Compound, Space group, Method, Result
Cd15Zn16HfSiTe31, Cm, r2SCAN, cell volume V (128 atoms) 4065 Å³; volume per atom 31.76 Å³
AgInAlSe4 (silver indium aluminum selenide), I-4, r2SCAN+rVV10, volume of the unit cell 365.5 Å³; number of atoms in the cell 14